Simulation summary

Q: What does r2SCAN give for InWN<sub>2</sub> (space group P-6m2)?
A: The difference in %R between polarizations (λ = 633 nm) is 33 points.

Q: What does r2SCAN give for half-Heusler MgPtSb?
A: The difference in %R between polarizations (λ = 633 nm) is 0 points, the ⟨ε<sub>2</sub>^inter⟩ (λ = 800–2500 nm) is 9.5, the ⟨σ<sub>abs</sub>⟩/V over the 700–1350 nm band for a small sphere in H₂O is 7.4 μm² per μm³ and the ⟨σ<sub>abs</sub>⟩/V over the 400–700 nm band for a small sphere in H₂O is 25.7 μm² per μm³.